Simulation summary

Compound, Symmetry, Case, Method, Remark, Result
Hf3Pd7, C2/m, -, r2SCAN, -, unscreened plasma energy of free electrons 2.63 eV; least unscreened plasma energy over polarisations 1.48 eV; lowest plasmon 10.23 eV; sunlight absorbed by an opaque piece 48 %; daylight through a 10 nm film 22 %; width of hyperbolic range 0.00 eV
triclinic Ba4Y3F17, "P1, triclinic", -, r2SCAN, -, formation energy -4.38 eV per atom
monoclinic Ti2FeAs, "P2_1/m, monoclinic", -, r2SCAN, -, calculated band gap 0.00 eV
FrCuThS3, Cmcm, -, r2SCAN+rVV10, -, distance to the next valence band 0.00 eV
monoclinic Hf3SnO8, "P2, monoclinic", "Hf vacancy (VHf), site 1a at 0 0 0", r2SCAN with HSE06 band edges, -, transition level above valence band (-3/-4) 2.31 eV; transition level below conduction band (-3/-4) 3.20 eV
cubic Zn3BeSe4, "P-43m, cubic", valence-band holes, HSE06 + spin-orbit coupling, -, highest power factor over relaxation time (300 K) 7.5 ×10¹⁰ W/(m K² s); highest power factor over relaxation time (600 K) 26 ×10¹⁰ W/(m K² s); highest power factor over relaxation time (900 K) 54 ×10¹⁰ W/(m K² s)
triclinic CsNa2TiBr6, "P1, triclinic", -, r2SCAN+U+rVV10, -, calculated least direct gap 1.70 eV
hexagonal SrAl3, "P6_3/mmc, hexagonal", -, r2SCAN, -, plasma frequency 3.99 eV; rms Fermi velocity 5.60 ×10⁵ m/s; resistivity times mean free path 18.9 ×10⁻¹⁶ Ω m²; lowest plasma frequency 3.87 eV; highest plasma frequency 4.22 eV; resistivity times mean free path along best axis 18.8 ×10⁻¹⁶ Ω m²
Mo-terminated MoC(0001) (tungsten carbide type) covered by In(101), -, -, r2SCAN+rVV10, -, work of separation 2.85 J/m²; work of adhesion (at most twice the metal's surface energy) 1.03 J/m²; contact angle 0 degrees; spacing 2.40 Å
BaSbAsO6, P312, -, HSE06, doubtful: it includes the strain energy of another functional's geometry, formation energy -1.90 eV per atom
SrPb3V2O8, Amm2, -, SevenNet-0 (machine-learned potential), doubtful: it relaxed to a cell whose proportions differ from the given one's by over 8%, lowest optical phonon at the zone centre (negative if imaginary) -82.58 cm⁻¹
triclinic C6H10N3O6PZn, "P-1, triclinic", -, r2SCAN+rVV10, -, energy above hull 120 meV/atom; cohesive energy 4.71 eV/atom; density 2.10 g/cm³
normal spinel magnesium orthotitanate (111) surface, -, terminated by a half layer of Mg over 4 O, r2SCAN, -, filled surface states above valence top 0.21 eV; empty surface states below conduction bottom 1.05 eV; tensile surface stress averaged over directions -3.7 N/m
GaAl2B28, P1, -, r2SCAN, -, elastic constant (C44) 197 GPa; elastic constant (C55) 198 GPa; elastic constant (C66) 167 GPa; elastic constant (C14) -40.5 GPa; elastic constant (C15) -44.0 GPa; elastic constant (C16) -16.3 GPa
Sc5PtIn4, P4/mmm, -, r2SCAN, -, permittivity at 633 nm (ε1) 2.8; permittivity at 633 nm (ε2) 15
Cu2O, Pn-3m, at 300 K, r2SCAN, -, cubic forces at classical thermal displacements percent of harmonic 25; four phonon percent of heat carrying phonons scattering 27; tunnelling percent of conductivity 6